Computed values

LaMnSi3 (I4mm), double counting: fixed, kelvin: 600
functional: PBEsol+DMFT at 600 K with a fixed double counting
share of the density of states projected onto magnetic ions at the poorer gap edge in dynamical mean-field theory (0 if there is no gap or a wide band sets it): 0.0 %